Computed values

## KNaNdTaO5 [P4/nmm]
r²SCAN results
electron density of states mass: 0.95 m_e
effective density of conduction states at 300 K: 2.3e+19 per cm³
distance to the next conduction band: 0.80 eV

## PO2F [P212121]
r2SCAN+rVV10 results
electron density of states mass: 0.58 m_e
effective density of conduction states at 300 K: 1.1e+19 per cm³
distance to the next conduction band: 1.27 eV
hole mass: 5.2 m_e
hole density of states mass: 9.7 m_e
effective density of valence states at 300 K: 7.6e+20 per cm³

## Eu2Si2O7 [P21/c]
r²SCAN results
electron density of states mass: 20 m_e
effective density of conduction states at 300 K: 2.2e+21 per cm³
distance to the next conduction band of its spin: 0.00 eV
distance to the conduction bottom of the other spin: 3.93 eV
hole mass: 4.5 m_e
hole density of states mass: 3.1 m_e

## Cs2KAl3F12 [R-3m]
r²SCAN results
electron density of states mass: 0.50 m_e
effective density of conduction states at 300 K: 8.8e+18 per cm³
distance to the next conduction band: 1.76 eV
hole mass: 18 m_e
hole density of states mass: 28 m_e
effective density of valence states at 300 K: 3.7e+21 per cm³

## ordered Rb0.25K0.75H [Pm-3m]
r²SCAN results
electron density of states mass: 1.2 m_e
effective density of conduction states at 300 K: 3.2e+19 per cm³
distance to the next conduction band: 0.00 eV
hole mass: 1.8 m_e
hole density of states mass: 3.5 m_e
effective density of valence states at 300 K: 1.6e+20 per cm³

## Ba2Ta2TeO10 [Pbca]
r²SCAN results
electron density of states mass: 1.8 m_e
effective density of conduction states at 300 K: 6e+19 per cm³
distance to the next conduction band: 0.00 eV
hole mass: 7.7 m_e
hole density of states mass: 11 m_e
effective density of valence states at 300 K: 8.6e+20 per cm³

## Y3Re2O10 [C2/m]
r²SCAN results
electron density of states mass: 5.4 m_e
effective density of conduction states at 300 K: 3.2e+20 per cm³
distance to the next conduction band of its spin: 0.27 eV
hole mass: 7.3 m_e
hole density of states mass: 5.1 m_e
effective density of valence states at 300 K: 2.9e+20 per cm³

## Cs2Re2S5 [R-3c]
r2SCAN+rVV10 results
electron density of states mass: 4.5 m_e
effective density of conduction states at 300 K: 2.4e+20 per cm³
distance to the next conduction band: 0.00 eV
hole density of states mass: 18 m_e
effective density of valence states at 300 K: 1.9e+21 per cm³
distance to the next valence band: 0.00 eV

## BaNpO2(PO4)·H2O [P21/c]
r²SCAN results
electron density of states mass: 17 m_e
effective density of conduction states at 300 K: 1.8e+21 per cm³
distance to the next conduction band of its spin: 0.00 eV
hole density of states mass: 23 m_e
effective density of valence states at 300 K: 2.8e+21 per cm³
distance to the next valence band of its spin: 0.00 eV

## Ba5In2As6 [Pbam]
r2SCAN+rVV10 results
electron density of states mass: 0.73 m_e
effective density of conduction states at 300 K: 1.6e+19 per cm³
distance to the next conduction band: 0.00 eV
hole mass: 0.62 m_e
hole density of states mass: 1.6 m_e
effective density of valence states at 300 K: 5.1e+19 per cm³

## Y6NiSi2S14 [P3]
r²SCAN results
electron density of states mass: 4.3 m_e
effective density of conduction states at 300 K: 2.3e+20 per cm³
distance to the next conduction band of its spin: 0.01 eV
distance to the conduction bottom of the other spin: 0.53 eV
hole mass: 4.4 m_e
hole density of states mass: 5.0 m_e

## BaLaZnRuO6 [I-4]
r²SCAN results
electron density of states mass: 4.3 m_e
effective density of conduction states at 300 K: 2.2e+20 per cm³
distance to the next conduction band of its spin: 0.08 eV
hole mass: 4.5 m_e
hole density of states mass: 4.3 m_e
effective density of valence states at 300 K: 2.3e+20 per cm³

## C12H9ClN4OS [P-1]
r2SCAN+rVV10 results
electron density of states mass: 7.1 m_e
effective density of conduction states at 300 K: 4.8e+20 per cm³
distance to the next conduction band: 0.09 eV
hole density of states mass: 18 m_e
effective density of valence states at 300 K: 2e+21 per cm³
distance to the next valence band: 0.13 eV

## ZnMnTeO6 [P-31c]
r2SCAN+U results
electron density of states mass: 3.3 m_e
effective density of conduction states at 300 K: 1.5e+20 per cm³
distance to the next conduction band of its spin: 0.02 eV
hole mass: 3.9 m_e
hole density of states mass: 4.8 m_e
effective density of valence states at 300 K: 2.6e+20 per cm³

## ZnIn2Se2S2 [P1]
r2SCAN+rVV10 results
electron density of states mass: 0.18 m_e
effective density of conduction states at 300 K: 1.9e+18 per cm³
distance to the next conduction band: 1.44 eV
hole mass: 0.65 m_e
hole density of states mass: 1.1 m_e
effective density of valence states at 300 K: 2.9e+19 per cm³

## Tl3Tb2DyTe6 [C2/m]
r2SCAN+rVV10 results
electron density of states mass: 2.9 m_e
effective density of conduction states at 300 K: 1.2e+20 per cm³
distance to the next conduction band: 0.23 eV
hole mass: 0.22 m_e
hole density of states mass: 0.22 m_e
effective density of valence states at 300 K: 2.5e+18 per cm³